{"compound": "tetragonal Ti10OsSb5", "space_group": "I422", "method": "PBEsol+DMFT at 600 K with a fixed double counting", "relative DMFT spectral weight of the magnetic ions at the poorer gap edge (taken as 0 for no gap or a gap set by a wide band) [%]": 0.00, "electronic heat capacity coefficient by DMFT [mJ/(mol K²)]": 31.4}
{"compound": "orthorhombic Sr3Mg2In9", "space_group": "Immm", "method": "r2SCAN", "hull distance [meV per atom]": 13, "cohesive energy (E_coh) [eV per atom]": 2.61, "density of states at the Fermi level [per eV per atom]": 0.40, "bare linear specific-heat coefficient γ_b [mJ/(mol K²)]": 13.2, "calculated density [g/cm3]": 5.79}
{"compound": "Mo4AuGeC2", "space_group": "P-6m2", "method": "PBEsol+DMFT", "electronic specific heat coefficient [mJ/(mol K²)]": 10.936}
{"compound": "monoclinic Ca2MgMoO6", "space_group": "P21/c", "method": "first-order quasi-harmonic phonons in HSE06 (with r2SCAN's k-mesh correction)", "HSE06 direction-averaged linear CTE at 300 K [ppm/°C]": 10.5, "average linear CTE (300–1000 K, HSE06) [ppm/°C]": 12.1, "HSE06-calculated mean Grüneisen constant at 300 K": 1.61, "HSE06 thermal pressure coefficient at 300 K [MPa/K]": 4.47, "HSE06 bulk modulus (Reuss average) at 300 K [GPa]": 139.0, "C_p(300 K) from HSE06 [J/(mol K)]": 196}
{"compound": "trigonal Sr3STe2", "space_group": "P-3m1", "method": "PET-OMAD-S (machine-learned potential)", "entropy at 298.15 K [J/(mol K)]": 253.14}
{"compound": "orthorhombic YMg14Bi", "space_group": "Amm2", "method": "r2SCAN", "hull distance [meV per atom]": 89, "cohesive energy (E_coh) [eV per atom]": 1.95, "density of states at the Fermi level [per eV per atom]": 0.39, "bare linear specific-heat coefficient γ_b [mJ/(mol K²)]": 14.6, "calculated density [g/cm3]": 2.80, "ΔH_f (incl. SOC) [eV per atom]": -0.046}
{"compound": "orthorhombic RhAu2Zn2", "space_group": "Cmmm", "method": "r2SCAN", "hull distance [meV per atom]": 26, "cohesive energy (E_coh) [eV per atom]": 3.34, "density of states at the Fermi level [per eV per atom]": 0.23, "bare linear specific-heat coefficient γ_b [mJ/(mol K²)]": 2.75, "calculated density [g/cm3]": 13.44, "ΔH_f (incl. SOC) [eV per atom]": -0.299}
{"compound": "BaPdSn3", "space_group": "I4mm", "method": "r2SCAN", "hull distance [meV per atom]": 0.0, "cohesive energy (E_coh) [eV per atom]": 3.86, "density of states at the Fermi level [per eV per atom]": 0.35, "bare linear specific-heat coefficient γ_b [mJ/(mol K²)]": 4.15, "calculated density [g/cm3]": 7.29, "ΔH_f (incl. SOC) [eV per atom]": -0.673}